Computed values

Within r2SCAN, Na substituting for Ca in Ca3InO (space group Pm-3m, no. 221) (dopant: Na, 16.7%) (remark: doubtful: the k-mesh, or the interpolation on it, may be too coarse) is found to have a mean distance from the doped site to its 2 nearest neighbours of 2.689 Å.